DFT results

compound & space group & method & remark & result \\
\hline
GeAs₄Se₇ & P-3m1 & HSE06+SOC & - & thermoelectric power of the undoped crystal at 600 K with density-of-states scattering -525 μV/K; thermoelectric power of the undoped crystal at 900 K with density-of-states scattering -336 μV/K \\
K3Cu3P2 & R-3m & r²SCAN+SOC & The undoped crystal's own electrons and holes change the coefficient by 10 μV/K or more up to 10¹⁸ per cm³ at 900 K, and the second set's often at heavier doping and lower temperature too. Those values hang on the gap, and on giving electrons and holes the same relaxation time. r2SCAN usually makes a gap too narrow. HSE06 gives these bands a gap of 2.08 eV & thermoelectric power of the undoped crystal at 900 K with density-of-states scattering -794 μV/K \\
InAlSb₂ (indium aluminum antimonide) & I-42d & r²SCAN+SOC & The undoped crystal's own electrons and holes change the coefficient by 10 μV/K or more up to 10¹⁸ per cm³ at 900 K, and the second set's often at heavier doping and lower temperature too. Those values hang on the gap, and on giving electrons and holes the same relaxation time. r2SCAN usually makes a gap too narrow. HSE06 gives these bands a gap of 1.15 eV & thermoelectric power of the undoped crystal at 600 K with density-of-states scattering -674 μV/K; thermoelectric power of the undoped crystal at 900 K with density-of-states scattering -384 μV/K \\
ThPSe & P4/nmm & r²SCAN+SOC & The undoped crystal's own electrons and holes change the coefficient by 10 μV/K or more up to 10²¹ per cm³ at 300 K, up to 10²¹ at 600 K and up to 10²¹ at 900 K, and the second set's often at heavier doping and lower temperature too. Those values hang on the overlap, and on giving electrons and holes the same relaxation time. r2SCAN can close a real gap & thermoelectric power of the undoped crystal at 600 K with density-of-states scattering 7 μV/K; thermoelectric power of the undoped crystal at 900 K with density-of-states scattering 14 μV/K \\
WMo₃Te₆Se₂ & P-6m2 & r²SCAN+SOC & The undoped crystal's own electrons and holes change the coefficient by 10 μV/K or more up to 10¹⁹ per cm³ at 600 K and up to 10²⁰ at 900 K, and the second set's often at heavier doping and lower temperature too. Those values, of which some even have their sign reversed, hang on the gap, and on giving electrons and holes the same relaxation time. r2SCAN usually makes a gap too narrow & thermoelectric power of the undoped crystal at room temperature with density-of-states scattering -625 μV/K; thermoelectric power of the undoped crystal at 600 K with density-of-states scattering -383 μV/K; thermoelectric power of the undoped crystal at 900 K with density-of-states scattering -279 μV/K \\
MgHgSe2 & R3m & HSE06+SOC & - & thermoelectric power of the undoped crystal at 600 K with density-of-states scattering -838 μV/K; thermoelectric power of the undoped crystal at 900 K with density-of-states scattering -555 μV/K \\
MgHg₂Se₂S & Cmc2₁ & r²SCAN+SOC & The undoped crystal's own electrons and holes change the coefficient by 10 μV/K or more up to 10¹⁸ per cm³ at 900 K, and the second set's often at heavier doping and lower temperature too. Those values hang on the gap, and on giving electrons and holes the same relaxation time. r2SCAN usually makes a gap too narrow. HSE06 gives these bands a gap of 1.21 eV & thermoelectric power of the undoped crystal at 600 K with density-of-states scattering -625 μV/K; thermoelectric power of the undoped crystal at 900 K with density-of-states scattering -406 μV/K \\